Calculated properties

## NaPbIn2Br6 [R3]
r2SCAN+rVV10 results
mean Bader charge (Na): 0.88 e
mean Bader charge (Pb): 1.21 e
mean Bader charge (In): 0.93 e
mean Bader charge (Br): -0.66 e